First-principles data

Ra<sub>2</sub>B<sub>5</sub>O<sub>9</sub>I (No. 34), potassium-on-radium substitution, Wyckoff site 4c, atomic coordinates 0.22, 0.55, 0.15
functional: r2SCAN with HSE06 band edges
remark: further charges may be stable
ZPL (e⁻ capture at q = 0): 3.95 eV
relaxation energy for electron capture in charge state 0: 1.43 eV
average phonon energy for electron capture in charge state 0: 107 meV
classical barrier for electron capture by multiphonon emission at a center of charge 0: 1.11 eV
photoluminescence peak energy for radiative recombination of a conduction-band electron with the defect in charge state 0: 2.52 eV
emission FWHM at 300 K for electron capture in charge state 0: 0.94 eV

C<sub>6</sub>H<sub>3</sub>Cl<sub>2</sub>OTl (No. 14), hydrogen vacancy, Wyckoff position 4e at (0.14, 0.68, 0.57)
functional: r2SCAN+rVV10 with HSE06 band edges
ZPL (e⁻ capture at q = 0): 2.27 eV
relaxation energy for electron capture in charge state 0: 0.85 eV
average phonon energy for electron capture in charge state 0: 82 meV
photoluminescence peak energy for radiative recombination of a conduction-band electron with the defect in charge state 0: 1.42 eV
emission FWHM at 300 K for electron capture in charge state 0: 0.65 eV

Al<sub>2</sub>SiTe (No. 122), antisite silicon on the aluminum sublattice
functional: r2SCAN+rVV10 with HSE06 band edges
ZPL energy for hole capture by the -1 charge state: 1.12 eV
relaxation energy for hole capture in charge state -1: 0.54 eV
avg. phonon energy (h⁺ capture at q = -1): 24 meV
lower-bound estimate of the Huang–Rhys parameter S for hole trapping in charge state -1: 22.8
classical energy barrier for hole capture by multiphonon emission at charge -1: 0.16 eV
PL peak position for radiative hole capture by the -1 charge state: 0.59 eV

Bi<sub>4</sub>Ge<sub>3</sub>O<sub>12</sub> (No. 220), germanium self-interstitial
functional: r2SCAN with HSE06 band edges
ZPL energy for hole capture by the 0 charge state: 2.62 eV
relaxation energy for hole capture in charge state 0: 1.84 eV
PL band width W(300 K) for hole capture by the 0 state: 0.75 eV

Cu<sub>2</sub>AlBS<sub>4</sub> (No. 82), gadolinium-on-copper substitution, Wyckoff site 2c, atomic coordinates 0, 0.5, 0.25
functional: r2SCAN with HSE06 band edges
ZPL energy for hole capture by the +1 charge state: 1.68 eV
relaxation energy for hole capture in charge state +1: 0.11 eV
PL peak position for radiative hole capture by the +1 charge state: 1.58 eV
PL band width W(300 K) for hole capture by the +1 state: 0.17 eV

Al<sub>2</sub>Sn(BO<sub>3</sub>)<sub>2</sub>F<sub>2</sub> (No. 141), tin vacancy
functional: r2SCAN with HSE06 band edges
remark: further charges may be stable
ZPL (e⁻ capture at q = -1): 2.42 eV
relaxation energy for electron capture in charge state -1: 1.69 eV
average phonon energy for electron capture in charge state -1: 102 meV
lower bound on the HR factor for electron capture at charge -1: 16.5
classical barrier for electron capture by multiphonon emission at a center of charge -1: 0.08 eV

rutile TiO<sub>2</sub> (No. 136), platinum-on-titanium substitution
functional: HSE06
ZPL (e⁻ capture at q = +1): 2.80 eV
relaxation energy for electron capture in charge state +1: 0.73 eV
average phonon energy for electron capture in charge state +1: 85 meV
lower bound on the HR factor for electron capture at charge +1: 8.6
classical barrier for electron capture by multiphonon emission at a center of charge +1: 1.45 eV
photoluminescence peak energy for radiative recombination of a conduction-band electron with the defect in charge state +1: 2.06 eV

ordered Cd<sub>0.5</sub>Zn<sub>0.5</sub>Se (No. 8), vanadium-on-zinc substitution, 2a (0.49, 0, 0.48)
functional: r2SCAN+rVV10 with HSE06 band edges
ZPL energy for hole capture by the 0 charge state: 1.29 eV
relaxation energy for hole capture in charge state 0: 0.37 eV
avg. phonon energy (h⁺ capture at q = 0): 22 meV
lower-bound estimate of the Huang–Rhys parameter S for hole trapping in charge state 0: 16.8
classical energy barrier for hole capture by multiphonon emission at charge 0: 0.56 eV
PL peak position for radiative hole capture by the 0 charge state: 0.92 eV

BaTe (No. 194), barium vacancy
functional: r2SCAN+rVV10 with HSE06 band edges
ZPL (e⁻ capture at q = -1): 1.43 eV
relaxation energy for electron capture in charge state -1: 0.26 eV
average phonon energy for electron capture in charge state -1: 14 meV
lower bound on the HR factor for electron capture at charge -1: 19.4
classical barrier for electron capture by multiphonon emission at a center of charge -1: 1.29 eV
photoluminescence peak energy for radiative recombination of a conduction-band electron with the defect in charge state -1: 1.17 eV

h-BN, strontium-on-boron substitution
functional: HSE06
ZPL (e⁻ capture at q = 0): 3.11 eV
emission FWHM at 300 K for electron capture in charge state 0: 0.67 eV

Hf3ZrO8 (P1), N on O's site, site 1a at 0.81 0.75 0.74
functional: r2SCAN with HSE06 band edges
ZPL (e⁻ capture at q = 0): 4.15 eV
relaxation energy for electron capture in charge state 0: 1.29 eV
average phonon energy for electron capture in charge state 0: 54 meV
lower bound on the HR factor for electron capture at charge 0: 23.8
classical barrier for electron capture by multiphonon emission at a center of charge 0: 1.58 eV
photoluminescence peak energy for radiative recombination of a conduction-band electron with the defect in charge state 0: 2.86 eV

BaTi2O5 (Pnma), interstitial H
functional: r2SCAN with HSE06 band edges
ZPL energy for hole capture by the 0 charge state: 3.77 eV
relaxation energy for hole capture in charge state 0: 0.77 eV
avg. phonon energy (h⁺ capture at q = 0): 86 meV
lower-bound estimate of the Huang–Rhys parameter S for hole trapping in charge state 0: 9.0
classical energy barrier for hole capture by multiphonon emission at charge 0: 2.92 eV
PL peak position for radiative hole capture by the 0 charge state: 3.00 eV

Sr2CoTaO6 (Fm-3m), H_{i}
functional: r2SCAN with HSE06 band edges
ZPL energy for hole capture by the 0 charge state: 2.98 eV
avg. phonon energy (h⁺ capture at q = 0): 96 meV
PL peak position for radiative hole capture by the 0 charge state: 2.35 eV

BaGeSiS<sub>4</sub> (No. 11), arsenic-on-germanium substitution
functional: r2SCAN+rVV10 with HSE06 band edges
remark: further charges may be stable
ZPL energy for hole capture by the -1 charge state: 1.93 eV
relaxation energy for hole capture in charge state -1: 0.64 eV
avg. phonon energy (h⁺ capture at q = -1): 23 meV
classical energy barrier for hole capture by multiphonon emission at charge -1: 0.64 eV
PL peak position for radiative hole capture by the -1 charge state: 1.29 eV
PL band width W(300 K) for hole capture by the -1 state: 0.44 eV

Mg2Si2AsP3 (C2), Nb on Si's site
functional: r2SCAN with HSE06 band edges
ZPL (e⁻ capture at q = +1): 0.97 eV
relaxation energy for electron capture in charge state +1: 0.14 eV
average phonon energy for electron capture in charge state +1: 37 meV
lower bound on the HR factor for electron capture at charge +1: 3.7
classical barrier for electron capture by multiphonon emission at a center of charge +1: 1.26 eV
photoluminescence peak energy for radiative recombination of a conduction-band electron with the defect in charge state +1: 0.83 eV

sulvanite (Cu<sub>3</sub>VS<sub>4</sub>), antisite vanadium on the copper sublattice
functional: r2SCAN with HSE06 band edges
ZPL (e⁻ capture at q = +1): 1.18 eV
relaxation energy for electron capture in charge state +1: 0.07 eV
photoluminescence peak energy for radiative recombination of a conduction-band electron with the defect in charge state +1: 1.10 eV
emission FWHM at 300 K for electron capture in charge state +1: 0.14 eV